Computed values

MgFe(CO3)2 in P-1 by r²SCAN+U shifted to the HSE06 gap → long-wavelength limit of the optical refractive index n_∞ 1.73, high-frequency dielectric constant ε_∞ 3.00, refractive index at 589 nm 1.75, long-wavelength refractive-index anisotropy 0.219, optical anisotropy Δn (589 nm) 0.233, Abbe's number 50
Fe4NbSc in F-43m by r2SCAN → B_0 136 GPa
GaIr2Sm2 in Immm by r2SCAN (remark: 4f moments left out) → magnetization M 0.0 μB per atom
CaCl2 in P42/mnm by HSE06 → computed VBM–CBM gap 6.9 eV; vs expt.: CaCl2 (Pnnm): band gap 10.5 eV (single crystal, XPS and quantum yield)